Simulation summary

Zr₂CrN (space group P3̄m1, trigonal) by r2SCAN => unit-cell volume (Z = 2) 129.7 Å³
NpI₄ (space group C2/c, monoclinic) by r²SCAN+rVV10 => unit-cell volume 876.0 Å³, number of formula units Z 4
Mn₂Co₃Ga (space group Cmmm, orthorhombic) by r2SCAN => unit-cell volume (Z = 2) 138.1 Å³
strontium aluminum niobate (space group P4/mmm, tetragonal) by LDA => unit-cell volume 116.4 Å³, number of atoms in the cell 10
InAlO3 (space group I4/mcm) by LDA => unit-cell volume 193.1 Å³, number of formula units Z 4
Ca₈Si₁₉O₄₀F₁₂ (space group P2, monoclinic) by r2SCAN => unit-cell volume (79 atoms) 1053 Å³, volume per atom 13.33 Å³
MnCoFe₃Ni₃ (space group I4mm, tetragonal) by PBEsol => unit-cell volume 344.8 Å³, number of formula units Z 4
MnPtSb (space group F-43m) by PBEsol => unit-cell volume 231.5 Å³, number of atoms in the cell 12
tantalum ditelluride (space group P6₃/mmc, hexagonal) by LDA => unit-cell volume (Z = 4) 302.4 Å³
Na₂CrF₄ (space group P2₁/c, monoclinic) by HSE06 => unit-cell volume (Z = 2) 182.6 Å³
ZrHf2S4Se2 (space group P3m1) by PBE+D3(BJ) => unit-cell volume 202.6 Å³, number of formula units Z 1
Ba₂F₅ (space group Ibam, orthorhombic) by PBEsol => unit-cell volume (28 atoms) 458.9 Å³, volume per atom 16.39 Å³